HSE06 gives Al2GeN4Zn (space group Pmn21) a volume of the unit cell (Z = 2) of 173.9 Å³ and a volume per atom of 10.87 Å³.
r²SCAN gives AlHgO9P3 (space group P-6c2) a conventional cell volume (Z = 2) of 370.4 Å³ and a volume per atom of 13.23 Å³.
r²SCAN predicts that BCuSe2 (space group P-4m2) has a unit cell volume of 67.96 Å³ and a number of atoms in the cell of 4.
PBE predicts that Hf3Sc (space group P63/mmc) has a volume of the conventional unit cell (Z = 2) of 181.1 Å³.
r2SCAN+rVV10 predicts that BiCuSb2 (space group C2/m) has a conventional cell volume of 1719 Å³ and a number of formula units Z of 16.
AM05 predicts that AlCuSe4Sn (space group I-4) has a cell volume V (14 atoms) of 347.7 Å³ and a volume per atom of 24.84 Å³.
PET-OMAD-S (machine-learned potential) predicts that AgMo4RuW2 (space group Pmmm) has a cell volume V of 122.5 Å³ and a number of formula units Z of 1.
PBEsol predicts that AsF3O4Pb3 (space group P1) has a cell volume V (11 atoms) of 205.9 Å³ and a volume per atom of 18.72 Å³.
PBE+D3(BJ) gives HfTe2 (space group P-3m1) a cell volume of 85.65 Å³ and a number of atoms in the cell of 3.
r²SCAN predicts that CoMo4Nb5 (space group P4/mmm) has a unit cell volume of 162.1 Å³ and a number of atoms in the cell of 10.
r2SCAN+U+rVV10 predicts that MnMo2O8 (space group P-1) has a unit cell volume of 138.3 Å³ and a number of formula units Z of 1.
r²SCAN gives Yb2PdPtSb2 (space group P-4m2) a conventional cell volume (Z = 1) of 141.9 Å³ and a volume per atom of 23.66 Å³.
r²SCAN gives Ag2Ba3Rh (space group Pnma) a unit cell volume of 819.6 Å³, a number of formula units Z of 4 and a volume per atom of 34.15 Å³.
HSE06 predicts that Fe3GaO6 (space group C2/c) has a cell volume of 861.6 Å³ and a number of atoms in the cell of 80.
r2SCAN+rVV10 predicts that C9H8N2O7 (space group Fdd2) has a conventional cell volume (208 atoms) of 1912 Å³.
r²SCAN gives B2NbTc (space group Amm2) a volume of the unit cell (8 atoms) of 84.40 Å³ and a volume per atom of 10.55 Å³.
r2SCAN+rVV10 predicts that Co3RhTe8 (space group C2/m) has a unit-cell volume of 549.8 Å³ and a number of formula units Z of 2.
r2SCAN+rVV10 gives α-C2Th (space group C2/c) a unit cell volume of 186.1 Å³ and a number of formula units Z of 4.
SevenNet-0 (machine-learned potential) predicts that GeHfO8Si2 (space group C2/m) has a volume of the conventional unit cell of 229.1 Å³, a number of atoms in the cell of 24 and a volume per atom of 9.545 Å³.
PBEsol gives CaF3K fluoroperovskite (space group Pm-3m) a unit cell volume of 85.89 Å³ and a number of atoms in the cell of 5.
HSEsol predicts that La3Ni (space group Pnma) has a cell volume V of 472.5 Å³ and a number of atoms in the cell of 16.
r2SCAN+rVV10 gives Br2F3Tl5 (space group C2/m) a unit cell volume (Z = 2) of 512.8 Å³.
r2SCAN+rVV10 gives ordered Mg0.2Hg0.8Se (space group I-4) a cell volume of 567.2 Å³, a number of atoms in the cell of 20 and a volume per atom of 28.36 Å³.
r²SCAN gives BNaO4Ti (space group Pnma) a unit cell volume (28 atoms) of 283.1 Å³.
r²SCAN predicts that As7Ga4In3 (space group R3m) has a cell volume (hexagonal axes, Z = 3) of 1058 Å³ and a volume per atom of 25.20 Å³.
r2SCAN+U+rVV10 gives Cl5CuMn (space group C2/c) a unit cell volume of 633.1 Å³ and a number of formula units Z of 4.
r²SCAN gives GeHKSi (space group P3m1) a cell volume V of 82.20 Å³ and a number of atoms in the cell of 4.
PBEsol gives rock-salt AlN a cell volume V of 66.11 Å³ and a number of atoms in the cell of 8.
r2SCAN+U gives Tl2UI4F2 (space group C2/m) a unit-cell volume (18 atoms) of 649.6 Å³.
r2SCAN+rVV10 predicts that In2MgTe4 (space group I-4) has a volume of the conventional unit cell (Z = 2) of 493.9 Å³.
SevenNet-0 (machine-learned potential) gives Hf2Ti2CN3 (space group P-3m1) a cell volume (8 atoms) of 87.80 Å³.
N12 predicts that Cd2MgSTe2 (space group P3m1) has a unit cell volume of 181.7 Å³ and a number of formula units Z of 1.